Sc4ZrS in C2/c, at 2 GPa; r²SCAN; longest distance from S to its first shell of neighbours 2.527 Å; change in volume -2.731 %